Calculations on Sc4RhCu3 (Pmmm) with r2SCAN meta-GGA yield an elastic constant (C11) of 146 GPa, an elastic constant (C12) of 85.2 GPa, an elastic constant (C13) of 87.0 GPa, an elastic constant (C22) of 165 GPa, an elastic constant (C23) of 68.3 GPa and an elastic constant (C33) of 167 GPa.

With r2SCAN + spin-orbit coupling, we obtain for n-type carriers in Ba2GaGeN (P21/m) (remark: The undoped crystal's own electrons and holes change the coefficient by 10 μV/K or more up to 10¹⁹ per cm³ at 300 K, up to 10²⁰ at 600 K and up to 10²⁰ at 900 K, and the second set's often at heavier doping and lower temperature too. Those values, of which some even have their sign reversed, hang on the gap, and on giving electrons and holes the same relaxation time. r2SCAN usually makes a gap too narrow. HSE06 gives these bands a gap of 0.37 eV) a Seebeck coefficient at 600 K (doping 1e+18 per cm³) of 74 μV/K, a Seebeck coefficient at 600 K (doping 1e+19 per cm³) of 29 μV/K, a Seebeck coefficient at 600 K (doping 1e+20 per cm³) of -154 μV/K and a Seebeck coefficient at 600 K (doping 1e+21 per cm³) of -59 μV/K.